| crystal | symmetry | method | result |
|---|---|---|---|
| rhombohedral MgS4SeZn4 | R3m | DFT-LDA | conventional cell volume (hexagonal axes, 30 atoms) 596.5 Å³; volume per atom 19.88 Å³ |
| tetragonal Cs3H5Pt | P4/mbm | r2SCAN meta-GGA | unit cell volume (18 atoms) 414.2 Å³; volume per atom 23.01 Å³ |
| LaLuS3 | Pnma | GGA-PBEsol | unit cell volume 468.8 Å³; number of atoms in the cell 20 |
| TiBr2Cl | Ama2 | optPBE-vdW | unit-cell volume (Z = 4) 444.8 Å³ |
| orthorhombic Al2BInN4 | Pmm2 | GGA-PBE | unit-cell volume 87.31 Å³; number of formula units Z 1 |
| NbTiSi4 | C2/m | r2SCAN meta-GGA | volume of the conventional unit cell (Z = 4) 349.5 Å³ |
| Ta2Au2Ge | P4/m | r2SCAN meta-GGA | conventional cell volume (Z = 16) 1386 Å³ |
| Mg4Zr4Pd3AuIn4 | P-43m | GGA-PBEsol | unit cell volume 305.8 Å³; number of atoms in the cell 16 |
| cubic BeCd3Se4 | P-43m | HSE06 hybrid DFT | unit cell volume (Z = 1) 203.6 Å³ |
| TiMnAl2 | P4/mmm | GGA-PBEsol | volume of the conventional unit cell (Z = 1) 56.88 Å³; volume per atom 14.22 Å³ |
| cubic Mn4Ni3O12Th | Im-3 | r2SCAN meta-GGA | unit cell volume (40 atoms) 397.2 Å³ |
| cubic GaMo2Ni | F-43m | GGA-PBEsol | unit cell volume (Z = 4) 223.0 Å³ |